Simulation summary

Within DFT-r2SCAN, Bi3Sb2Se [Immm] is found to have a cell volume per atom of 31 A^3/atom.
Within DFT-r2SCAN, Zr3Ru2Cu [P4/mmm] is found to have a product of resistivity and electron mean free path along the least favourable axis of 27.7 ×10⁻¹⁶ Ω m².
potassium cadmium zirconium oxide (K2CdZrO4) [I-4, No. 82] was studied in LAK (remark: doubtful: it includes the strain energy of another functional's geometry), where its heat of formation equals -2.4 eV/atom.
Within DFT-r2SCAN, the Mg-Ag-Ga compound Mg2AgGa5 [I4/mmm, No. 139] (remark: elastically unstable) is found to have a second-order elastic constant C11 of 71.4 GPa, a second-order elastic constant C12 of 48.9 GPa, a second-order elastic constant C13 of 50.6 GPa, a second-order elastic constant C33 of 89.0 GPa, a second-order elastic constant C44 of 4.9 GPa and a second-order elastic constant C66 of -11.7 GPa.
yttrium scandium carbide (YScC) [P3m1, No. 156] was studied in r2SCAN+rVV10, where its E_coh per atom equals 5.85 eV/atom and its density equals 3.95 g/cm3.
The V_Si defect in alpha-spodumene (LiAlSi2O6) was studied in DFT-HSE06 (remark: further charges may be stable), where its acceptor ionization energy (−1/0) equals 2.33 eV, its (−1/0) CTL below the CBM equals 5.21 eV, its (−2/−1) CTL above the VBM equals 2.92 eV, its (−2/−1) CTL below the CBM equals 4.62 eV, its (−4/−2) CTL above the VBM equals 3.11 eV and its (−4/−2) CTL below the CBM equals 4.43 eV.
the Zr-Mo-Ga compound Zr2MoGa [P4/mmm, No. 123] was studied in DFT-r2SCAN, where its cell volume per atom equals 19 A^3/atom.
Y2Ag2Sn [P4/mbm] was studied in DFT-r2SCAN, where its interband contribution to ε_2 at 0.5 eV equals 40, its interband contribution to ε_2 at 0.75 eV equals 31, its interband contribution to ε_2 at 1 eV equals 39, its interband contribution to ε_2 at 1.25 eV equals 32, its interband contribution to ε_2 at 1.5 eV equals 20 and its interband contribution to ε_2 at 2 eV equals 19.
Within DFT-r2SCAN, Mg2 Mo1 O7 Se1 [P21, No. 4] (600 K) is found to have a median mean free path Λ of thermal energy carriers of 8.8 nm, a median group velocity of heat-carrying phonons of 2.5 km/s and a thermal-conductivity-weighted median phonon lifetime of 2.8 ps.
Al1 Si1 Te3 [P-31m, No. 162] was studied in r2SCAN+rVV10, where its E_exfol equals 16.2 meV/Å², its energy of exfoliation equals 66 meV/atom and its exfoliation energy from a more stable stacking equals 16.8 meV/Å².
SrNb4O8 [Cm] was studied in DFT-r2SCAN, where its Drude plasma energy ħΩ_p equals 1.79 eV, its root mean square (RMS) electron velocity on the Fermi surface equals 3.21 ×10⁵ m/s, its ρ·λ equals 52.1 ×10⁻¹⁶ Ω m², its minimum plasma frequency equals 1.14 eV, its largest principal plasma frequency equals 2.10 eV and its best-axis ρλ equals 38.3 ×10⁻¹⁶ Ω m².
Within r2SCAN+U shifted to the HSE06 gap, potassium uranium chloride (KUCl5) [C2/c, No. 15] is found to have a lowest photon energy with direct absorption coefficient α_dir ≥ 1 μm⁻¹ of 4.52 eV, a calculated blueshift of the absorption onset from the bandgap of 1.15 eV, a lowest photon energy with direct absorption coefficient α_dir ≥ 10 μm⁻¹ of 4.88 eV, a coefficient of direct absorption for 589 nm light of 0.00 per μm and a maximum theoretical PV efficiency for a 0.5-micrometer-thick absorber (direct absorption only) of 0.1 %.
Within DFT-r2SCAN, cesium rubidium osmium oxide (Cs2RbOsO4) [C2, No. 5] is found to have a m_e* (DOS) of 1.4 m0, a N_C (300 K) of 4.1e+19 cm⁻³, a splitting between the lowest CB and the next like-spin CB of 0.12 eV, a separation between E_c↑ and E_c↓ of 0.25 eV, an effective mass of a hole (m*_h) of 20 m0 and a m_dh* of 9.0 m0.
As1 O8 Sb1 Sc1 Y1 [I-4m2, No. 119] was studied in DFT-PBEsol, where its Debye temperature (elastic) equals 482.9 K.
Within DFT-PBEsol, calcium silver selenide (CaAg2Se2) [P-3m1, No. 164] is found to have a hole conductivity effective mass (directional harmonic mean) of 0.197 m0, a Voigt–Reuss–Hill shear modulus of 24.23 GPa, an aggregate Young's modulus Y (VRH) of 64.18 GPa, a stiffness matrix element C11 of 96.37 GPa and a stiffness matrix element C12 of 48.07 GPa.
Ir2Si3 [P63/mmc] (wavelength: 633, thickness: 10) was studied in DFT-r2SCAN, where its lowest of the three principal plasma energies equals 4.25 eV, its ratio of the second-largest to the largest principal plasma energy equals 1, its power reflection coefficient at 633 nm equals 46 %, its −ε_1/ε_2 at 633 nm equals 0.03, its lightness L* equals 72 and its a* equals -3.
Within r2SCAN+U, Fe1 O8 P2 Sr1 Zn1 [P-1, No. 2] is found to have a principal component of the electric field gradient at the strontium site of -7.87 ×10²¹ V/m², an EFG asymmetry parameter η at the Sr site of 0.60, an unsigned quadrupole coupling constant (QCC) of Sr of 58.0 MHz, a maximum strontium nuclear quadrupole resonance (NQR) frequency of 9.39 MHz, a principal component of the electric field gradient at the zinc site of -5.61 ×10²¹ V/m² and an EFG asymmetry parameter η at the Zn site of 0.33.
Within r2SCAN+rVV10, rubidium thallium gallium iodide (RbTlGa2I4) [P2/m, No. 10] is found to have a principal component of the electric field gradient at the rubidium site of -1.36 ×10²¹ V/m², an EFG asymmetry parameter η at the Rb site of 0.34, an unsigned quadrupole coupling constant (QCC) of Rb of 4.39 MHz, a maximum rubidium nuclear quadrupole resonance (NQR) frequency of 2.24 MHz, a principal component of the electric field gradient at the thallium site of -2.69 ×10²¹ V/m² and an EFG asymmetry parameter η at the Tl site of 0.19.
cesium calcium yttrium iodide (CsCaYI6) [P-31c, No. 163] was studied in r2SCAN+rVV10, where its convex hull distance ΔE_hull equals 39 meV/atom, its E_coh per atom equals 3.50 eV/atom, its density equals 3.84 g/cm3 and its formation enthalpy with spin-orbit coupling equals -1.697 eV/atom.
Ru2O5 [C2/m] was studied in DFT-r2SCAN, where its magnetic moment per atom equals 0.0 Bohr magnetons per atom.
The N_O defect in B2 Ca1 O6 Sr2 [R-3m, No. 166] was studied in DD-RSH-CAM (remark: The perfect crystal gains by a distortion that a defect or a carrier set off in another calculation, so it is probably unstable at 0 K, and these numbers are for the undistorted form), where its (0/+1) CTL above the VBM equals 1.68 eV, its donor ionization energy (0/+1) equals 5.55 eV, its acceptor ionization energy (−1/0) equals 4.08 eV and its (−1/0) CTL below the CBM equals 3.15 eV.
Within DFT-r2SCAN, podlesnoite (BaCa2(CO3)2F2) (300 K) is found to have a cutoff frequency for 50% of the phonon heat transport in 100 nm grains of 64 1/cm and a cutoff frequency for 90% of the phonon heat transport in 100 nm grains of 263 1/cm.
Within r2SCAN+rVV10, C4H5N3I2 [P-1, No. 2] is found to have a shear modulus G of 5.8 GPa, an elastic modulus of 15.1 GPa, a Poisson's coefficient ν of 0.29, a density of 2.99 g/cm3, an incompressibility K of 10.5 GPa and an A^U of 6.7.
CsHoZnTe3 [Cmcm] (at 300 K) was studied in r2SCAN+rVV10, where its median mean free path Λ of thermal energy carriers equals 16 nm, its median group velocity of heat-carrying phonons equals 1.3 km/s and its thermal-conductivity-weighted median phonon lifetime equals 12 ps.
Within DFT-r2SCAN, lanthanum scandium aluminum oxide (La2ScAlO6) [R-3, No. 148] is found to have a lattice constant a of 5.574 Å, a c lattice constant of 13.45 Å, a density of 6.136 g/cm3 and an average distance from each atom to its closest neighbor of 2.032 Å.
the La-In-Bi compound La12In3Bi [P4/mmm, No. 123] was studied in DFT-r2SCAN, where its shear modulus G equals 21.9 GPa, its elastic modulus equals 54.7 GPa, its Poisson's coefficient ν equals 0.25, its density equals 7.03 g/cm3, its incompressibility K equals 36.4 GPa and its A^U equals 0.33.
Within DFT-HSE06, delafossite AgInO2 [R-3m] is found to have a HSE06 electron DOS mass of 0.33 m0, a N_v*K* (electrons, HSE06) of 1, a smallest principal electron effective mass (HSE06) of 0.27 m0, a largest principal electron effective mass (HSE06) of 0.37 m0, an assured HSE06 conduction-band complexity factor of 1 and an assured electron density-of-states effective mass (HSE06) of 0.33 m0.
V4C3 [R-3m] was studied in DFT-r2SCAN, where its electron occupation of the 3d subshell per vanadium atom equals 3.8, its occupied V 3d band center relative to the Fermi level equals -2.88 eV, its electron occupation of the 2p subshell per carbon atom equals 3.3 and its occupied C 2p band center relative to the Fermi level equals -4.47 eV.
Ge1 Ir1 Se1 [P21/c, No. 14] was studied in DFT-r2SCAN, where its heat of formation equals -0.5 eV/atom.
Within DFT-r2SCAN, cadmium manganese selenide (Cd2MnSe3) [Cc, No. 9] is found to have an AFM ordering temperature (T_N) of 32 K, a magnetic ordering temperature in the mean-field approximation of 140 K and a θ_CW of -155 K.
S2 Sb2 Se1 [R-3m, No. 166] was studied in DFT (LDA), where its cell volume per atom equals 24 A^3/atom.
Within r2SCAN+U, a random alloy of V0.25Pd0.75F3 [C2/c] is found to have an average nearest-neighbor distance d(V–F) of 1.88 Å and an average nearest-neighbor distance d(Pd–F) of 2.06 Å.